First-principles data

| Compound | Space group | Method | Remark | Energy of formation [eV per atom] | measured |
|---|---|---|---|---|---|
| NaMg$_{2}$GaS$_{4}$ | No. 121 | DFT (r2SCAN) | - | -1.4 | - |
| C$_{18}$H$_{11}$BF$_{2}$N$_{2}$O$_{2}$ | No. 4 | r2SCAN+rVV10 | - | -0.3 | - |
| La$_{2}$PtCu$_{3}$Al$_{4}$ | No. 115 | DFT (r2SCAN) | - | -0.6 | - |
| hexagonal P$_{4}$O$_{10}$ | - | MS2 | it relaxed far from the starting structure | -2.0 | formation enthalpy = -713.2 kcal/mol (hexagonal (H form), 298 K) |
| ordered LaAs$_{0.125}$P$_{0.375}$Sb$_{0.5}$ | No. 139 | SCAN+rVV10 | doubtful: it includes the strain energy of another functional's geometry | -1.5 | - |
| Ba$_{6}$IrF | No. 148 | DFT (r2SCAN) | - | -0.8 | - |
| NaGaTe2 | #140 | r2SCAN+rVV10 | - | -0.7 | - |
| Rb$_{2}$VSeCl$_{5}$ | No. 107 | DFT-PBEsol | - | -1.4 | - |
| NbPt2SSe5 | P3m1 | HSE06+D3(BJ) | doubtful: it includes the strain energy of another functional's geometry | -0.6 | - |
| Rb2TaNbO6 | Amm2 | SOGGA | doubtful: it includes the strain energy of another functional's geometry | -2.6 | - |
| K2TeCl4I2 | I4/m | vdW-DF3-opt2 | doubtful: it includes the strain energy of another functional's geometry | -1.3 | - |
| Al$_{5}$N$_{2}$PAs$_{2}$ | No. 8 | DFT (LDA) | doubtful: it includes the strain energy of another functional's geometry | -0.7 | - |
| TiW$_{2}$Se$_{4}$Te$_{2}$ | No. 156 | hybrid DFT (HSE06) | doubtful: it includes the strain energy of another functional's geometry | -0.6 | - |
| Ba4CuAgIn2O8 | I4/mmm | SOGGA | doubtful: it includes the strain energy of another functional's geometry | -1.6 | - |
| BaMnCoAs$_{2}$ | No. 119 | DFT (r2SCAN) | - | -0.8 | - |
| Cu2HfO4 | P21/c | DFT (r2SCAN) | - | -2.0 | - |